Simulation summary

When BaAu11Zn intermetallic [No. 12] is calculated with DFT-r2SCAN, the formation energy is -0.26 eV/atom.